Crystal, Symmetry, Functional, Result
Y2Ru5GeSi2, P4/mbm, r2SCAN meta-GGA, mean Bader charge (Y) 1.66 e; mean Bader charge (Ru) -0.86 e; mean Bader charge (Ge) 0.03 e; mean Bader charge (Si) 0.48 e
Sr3CuAu3, C2/m, r2SCAN meta-GGA, mean Bader charge (Sr) 1.37 e; mean Bader charge (Cu) -0.33 e; mean Bader charge (Au) -1.26 e
Zr6CuIn2, P-62m, r2SCAN meta-GGA, mean Bader charge (Zr) 0.85 e; mean Bader charge (Cu) -1.96 e; mean Bader charge (In) -1.58 e
C12H8Br2O2S, C2/c, r²SCAN+rVV10, mean Bader charge (C) -0.04 e; mean Bader charge (H) 0.10 e; mean Bader charge (O) -1.38 e; mean Bader charge (S) 2.66 e; mean Bader charge (Br) -0.08 e
La2Ni2Ge2C, C2/m, r2SCAN meta-GGA, mean Bader charge (La) 1.54 e; mean Bader charge (Ni) -0.24 e; mean Bader charge (Ge) -0.66 e; mean Bader charge (C) -1.28 e
Nb3GeC, Cmcm, r2SCAN meta-GGA, mean Bader charge (Nb) 1.07 e; mean Bader charge (Ge) -1.33 e; mean Bader charge (C) -1.88 e
FeGa2Se3S, P1, r2SCAN meta-GGA, mean Bader charge (Fe) 1.00 e; mean Bader charge (Ga) 1.13 e; mean Bader charge (Se) -0.77 e; mean Bader charge (S) -0.93 e
RhPtIn2, P4/mmm, r2SCAN meta-GGA, mean Bader charge (Rh) -0.56 e; mean Bader charge (Pt) -0.99 e; mean Bader charge (In) 0.78 e
Rb2CuCl7, I4/mmm, r²SCAN+rVV10, mean Bader charge (Rb) 0.90 e; mean Bader charge (Cu) 1.00 e; mean Bader charge (Cl) -0.40 e
MnSnO(PO4), P-1, r²SCAN+U, mean Bader charge (Mn) 1.60 e; mean Bader charge (Sn) 2.00 e; mean Bader charge (P) 3.87 e; mean Bader charge (O) -1.49 e
Y12Fe2In3, I4/mmm, r2SCAN meta-GGA, mean Bader charge (Y) 1.03 e; mean Bader charge (Fe) -2.19 e; mean Bader charge (In) -2.47 e
CoTh6Cl15, Im-3m, r²SCAN+rVV10, mean Bader charge (Co) -2.46 e; mean Bader charge (Th) 2.18 e; mean Bader charge (Cl) -0.71 e
strontium hexahydroxozincate, P21/c, r2SCAN meta-GGA, mean Bader charge (Sr) 1.66 e; mean Bader charge (Zn) 1.34 e; mean Bader charge (O) -1.33 e; mean Bader charge (H) 0.56 e
Cr2Pd8Ge, Immm, r2SCAN meta-GGA, mean Bader charge (Cr) 0.99 e; mean Bader charge (Pd) -0.32 e; mean Bader charge (Ge) 0.62 e
Cs3RbZn2F9, P-3m1, r2SCAN meta-GGA, mean Bader charge (Cs) 0.92 e; mean Bader charge (Rb) 0.90 e; mean Bader charge (Zn) 1.61 e; mean Bader charge (F) -0.76 e
MnSc2SnO6, R3, r²SCAN+U, mean Bader charge (Mn) 1.53 e; mean Bader charge (Sc) 2.11 e; mean Bader charge (Sn) 2.51 e; mean Bader charge (O) -1.38 e
C21H14N2O3, P-1, r²SCAN+rVV10, mean Bader charge (C) 0.24 e; mean Bader charge (H) 0.07 e; mean Bader charge (O) -1.19 e; mean Bader charge (N) -1.26 e
triiron aluminide, I4/mmm, r2SCAN meta-GGA, mean Bader charge (Fe) -0.49 e; mean Bader charge (Al) 1.46 e
V3Zn3C, Fd-3m, r2SCAN meta-GGA, mean Bader charge (V) 1.05 e; mean Bader charge (Zn) -0.40 e; mean Bader charge (C) -1.96 e
Pa2NiSi3, Pmm2, r2SCAN meta-GGA, mean Bader charge (Pa) 1.58 e; mean Bader charge (Ni) -1.02 e; mean Bader charge (Si) -0.71 e
La5CO4, Immm, r2SCAN meta-GGA, mean Bader charge (La) 1.59 e; mean Bader charge (C) -2.02 e; mean Bader charge (O) -1.48 e
HfRuSn, P-62m, r2SCAN meta-GGA, mean Bader charge (Hf) 1.57 e; mean Bader charge (Ru) -1.42 e; mean Bader charge (Sn) -0.14 e
Ca3Ga4Si2, C2/m, r2SCAN meta-GGA, mean Bader charge (Ca) 1.36 e; mean Bader charge (Ga) -0.56 e; mean Bader charge (Si) -0.91 e
Cu2GaS3, Cc, r2SCAN meta-GGA, mean Bader charge (Cu) 0.61 e; mean Bader charge (Ga) 1.29 e; mean Bader charge (S) -0.84 e
Li5GaS4, P21/m, r2SCAN meta-GGA, mean Bader charge (Li) 0.89 e; mean Bader charge (Ga) 1.28 e; mean Bader charge (S) -1.43 e
Fe2CrCl8, Cm, r²SCAN+U+rVV10, mean Bader charge (Fe) 1.46 e; mean Bader charge (Cr) 1.64 e; mean Bader charge (Cl) -0.57 e
NiCo2O6, C2/m, r²SCAN+U+rVV10, mean Bader charge (Ni) 1.55 e; mean Bader charge (Co) 1.69 e; mean Bader charge (O) -0.82 e
InTi4N3, P63/mmc, r2SCAN meta-GGA, mean Bader charge (In) -0.83 e; mean Bader charge (Ti) 1.61 e; mean Bader charge (N) -1.86 e
K3LaSi2O7, P63/mmc, r2SCAN meta-GGA, mean Bader charge (K) 0.86 e; mean Bader charge (La) 2.21 e; mean Bader charge (Si) 3.31 e; mean Bader charge (O) -1.63 e
CsRb2HgF6, P21/c, r2SCAN meta-GGA, mean Bader charge (Cs) 0.93 e; mean Bader charge (Rb) 0.91 e; mean Bader charge (Hg) 1.59 e; mean Bader charge (F) -0.72 e
copper thiophosphate, P-43m, r2SCAN meta-GGA, mean Bader charge (Cu) 0.56 e; mean Bader charge (P) 1.18 e; mean Bader charge (S) -0.72 e
Mg4Al3, P63/m, r2SCAN meta-GGA, mean Bader charge (Mg) 1.33 e; mean Bader charge (Al) -1.77 e